DFT results

Compound & Symmetry & Theory & Remark & Result \\
\hline
Mn2NiPdCu4 & P4/mmm & r2SCAN meta-GGA & - & cell volume (Z = 2) 199.8 Å³ \\
Pb$_{2}$BiInS$_{5}$ & Cmc2$_{1}$, No. 36 & r²SCAN+rVV10 & - & cell volume (Z = 4) 889.6 Å³; volume per atom 24.71 Å³ \\
LiSi$_{3}$BO$_{8}$ & P$\bar{4}$, No. 81 & r2SCAN meta-GGA & - & cell volume (Z = 1) 145.1 Å³ \\
PtGe$_{7}$SeTe$_{7}$ & Cm, No. 8 & GGA-PBEsol & - & cell volume 779.7 Å³; number of formula units Z 2; volume per atom 24.37 Å³ \\
β1-Ni$_{3}$Si & - & vdW-DF2 & - & cell volume 46.36 Å³; number of formula units Z 1 \\
LiGd7Cu15TaO32 & P1 & r²SCAN+U & - & cell volume 611.5 Å³; number of formula units Z 1; volume per atom 10.92 Å³ \\
zinc-blende GaAs & F-43m & AM05 & - & cell volume (8 atoms) 186.2 Å³; volume per atom 23.27 Å³ \\
Ta$_{3}$Te & P2$_{1}$/m, No. 11 & r2SCAN meta-GGA & - & cell volume 365.0 Å³; number of atoms in the cell 16 \\
Hg$_{2}$SnSe$_{4}$ & I$\bar{4}$, No. 82 & r²SCAN+rVV10 & - & cell volume (14 atoms) 393.7 Å³ \\
cubic CdS & F$\bar{4}$3m, No. 216 & PET-OMat-S (machine-learned potential) & - & cell volume 209.2 Å³; number of formula units Z 4 \\
Mg$_{2}$ZnO$_{3}$ & P$\bar{3}$m1, No. 164 & BLYP & - & cell volume 60.78 Å³; number of atoms in the cell 6 \\
tetradymite-type Sb2SeTe2 & R-3m & r²SCAN+D3(BJ) & - & cell volume (hexagonal axes, Z = 3) 462.2 Å³; volume per atom 30.81 Å³ \\
AuInTe$_{2}$ & I$\bar{4}$2d, No. 122 & HSE06 hybrid DFT & - & cell volume 531.5 Å³; number of formula units Z 4 \\
TaWCN & Pmm2, No. 25 & PET-OMat-S (machine-learned potential) & - & cell volume (Z = 1) 43.14 Å³ \\
Os2WMo2Cl15 & R32 & r²SCAN+U+rVV10 & - & cell volume (hexagonal axes, Z = 6) 2887 Å³ \\
Cu2PbS2Te & Imm2 & MACE-MPA-0 (machine-learned potential) & doubtful: it relaxed to a cell whose proportions differ from the given one's by over 8% & cell volume 289.9 Å³; number of formula units Z 2; volume per atom 24.16 Å³ \\
Cs$_{3}$K$_{2}$AuAs$_{2}$ & R$\bar{3}$m, No. 166 & PET-OMat-S (machine-learned potential) & - & cell volume (hexagonal axes) 913.9 Å³; number of formula units Z 3; volume per atom 38.08 Å³ \\
TiNbN2 & I41/amd & optB88-vdW & - & cell volume 165.8 Å³; number of atoms in the cell 16 \\
YAu$_{2}$Al$_{2}$ & I4/mmm, No. 139 & PET-MAD-S 1.6 (machine-learned potential) & - & cell volume (10 atoms) 196.3 Å³; volume per atom 19.63 Å³ \\
BaVO$_{2}$H & P4/mmm, No. 123 & AM05 & - & cell volume (Z = 1) 61.35 Å³; volume per atom 12.27 Å³ \\
hcp Re & P6$_{3}$/mmc, No. 194 & GGA-PBEsol & - & cell volume (2 atoms) 29.08 Å³ \\
RbAlSi & P4/nmm, No. 129 & r²SCAN+rVV10 & - & cell volume 157.4 Å³; number of formula units Z 2; volume per atom 26.24 Å³ \\
Na$_{4}$Ca$_{2}$LaN$_{2}$ & P$\bar{3}$m1, No. 164 & vdW-DF-cx & - & cell volume 254.8 Å³; number of formula units Z 1 \\
Y$_{4}$AlN$_{3}$ & P6$_{3}$/mmc, No. 194 & r2SCAN meta-GGA & - & cell volume (Z = 2) 279.5 Å³; volume per atom 17.47 Å³ \\
TiTaMo$_{2}$O$_{6}$ & R3, No. 146 & GGA-PBEsol & - & cell volume (hexagonal axes) 319.7 Å³; number of formula units Z 3 \\
CaO & P42/mnm & HSE06 hybrid DFT & - & cell volume 147.2 Å³; number of formula units Z 4 \\
LaAlS3 & Pnma & r2SCAN meta-GGA & - & cell volume 401.2 Å³; number of formula units Z 4; volume per atom 20.06 Å³ \\
Ga$_{2}$B$_{3}$N$_{3}$P$_{2}$ & I$\bar{4}$m2, No. 119 & SevenNet-l3i5 (machine-learned potential) & - & cell volume (20 atoms) 197.7 Å³ \\
LiTiPdIn & F$\bar{4}$3m, No. 216 & BEEF-vdW & - & cell volume 262.8 Å³; number of formula units Z 4 \\
cuprite (Cu$_{2}$O) & - & GGA-PBEsol & - & cell volume 75.25 Å³; number of atoms in the cell 6; volume per atom 12.54 Å³ \\
CoMn2O4 & Cm & r²SCAN+rVV10 & - & cell volume (28 atoms) 291.8 Å³ \\
InNbO4 & C2/m & HSE06 hybrid DFT & - & cell volume (Z = 4) 340.1 Å³ \\